Simulation summary

Crystal, Symmetry, Theory, Result
Ir1 Ni3 Ru4, No. 10, PBEsol, unit-cell volume (Z = 1) 100.0 Å³
W7Si3, P63/mmc, r2SCAN, unit-cell volume 304.2 Å³; number of formula units Z 2
GeS2, P42/nmc, vdW-DF-cx, unit cell volume (Z = 2) 130.6 Å³
Fr4 P2 Zn1, No. 166, r2SCAN+rVV10, unit-cell volume (hexagonal axes) 918.5 Å³; number of formula units Z 3